beta-Ca3Al2N4 | HSE06 hybrid DFT | cell volume V (Z = 4): 476.3 Å³
Sr2Zr2TeSe5 (P21/m) | r2SCAN+D3 | cell volume: 535.8 Å³ | number of atoms in the cell: 20 | volume per atom: 26.79 Å³
Mg3Te2Se (Immm) | PBEsol+D3(BJ) | unit cell volume: 274.2 Å³ | number of atoms in the cell: 12 | volume per atom: 22.85 Å³
MgYAgAu (I4/mmm, no. 139) | SCAN | volume of the conventional unit cell: 320.6 Å³ | number of atoms in the cell: 16